Calculated properties

Crystal; Space group; Theory; Remark; Result
Cs3MnFeS4; P1; PBE; -; magnetic moment 0.00 μB per formula unit
Tl2CrO2F; P-3m1; PBE+U; another spin order may be lower; total spin moment 3.0 μB per formula unit